Calculated properties

FeNiP₆ (C2/m)
functional: r2SCAN meta-GGA
remark: metallic, and in good metals electrons carry most of the heat
bulk over shear modulus: 1.25
longitudinal sound speed: 8.47 km/s
transverse sound speed: 5.26 km/s
mean sound speed: 5.80 km/s
Debye temperature: 709 K
minimum lattice thermal conductivity: 1.8 W/(m K)

AsCs₃S₁₁Ta₂ (P2₁/c)
functional: r2SCAN+rVV10 shifted to the HSE06 gap
refractive index at long wavelengths: 2.31
electronic permittivity: 5.34
refractive index at 589 nm: 2.47
birefringence at long wavelengths: 0.215
birefringence at 589 nm: 0.292
Abbe number: 9.5

CP₂V₄ (P6̄2m), (112̄0) slab, terminated by 2 P over 2 V and, on the other side, terminated by 2 V over 3 P
functional: r2SCAN meta-GGA
mean surface energy: 2.12 J/m²
mean tensile surface stress averaged over directions: 2.0 N/m

NiOs₂PdSn₄Ta₄ (I4̄), +3% biaxial strain parallel to (001)
functional: r2SCAN meta-GGA
calculated band gap: 0.5 eV

Ba₄O₁₀PtTi₂ (Cmce)
functional: r2SCAN meta-GGA
electrons per atom (filled shells, O 2p): 5.1
band centre from the valence band top (filled shells, O 2p): -2.61 eV

N₆Na₃Np₂Pa (C2/m)
functional: r2SCAN meta-GGA
calculated least direct gap: 0.98 eV

Sr2HfSnO6 (P21/c)
functional: r2SCAN meta-GGA
shear modulus: 91.7 GPa
Young's modulus: 232 GPa
Poisson ratio: 0.27
density: 7.02 g/cm³
hydrostatic bulk modulus: 166 GPa
universal anisotropy index: 0.02

zircon-type HfO₄Si, fluorine interstitial (Fᵢ)
functional: r2SCAN with HSE06 band edges
remark: further charges may be stable
emission width at 300 K (electron capture at charge 0): 0.95 eV

Li4Y3ScTe8 (R-3m)
functional: r2SCAN+rVV10
energy above hull: 10 meV/atom
cohesive energy: 4.22 eV/atom
density: 5.08 g/cm³
formation energy with spin-orbit coupling: -1.480 eV/atom

Ba₄RhSb (C2/c)
functional: r2SCAN meta-GGA
magnetisation: 0.015 T
spin polarisation at Fermi level: -14 %

Cl₃CsPd (Ibam)
functional: r2SCAN+rVV10
rms displacement along one axis at 0 K (Cs): 0.052 Å
rms displacement along one axis at 0 K (Pd): 0.047 Å
rms displacement along one axis at 0 K (Cl): 0.068 Å

Ga₃Ru₄Ta (I4/mmm)
functional: r2SCAN meta-GGA
volume: 14 Å³/atom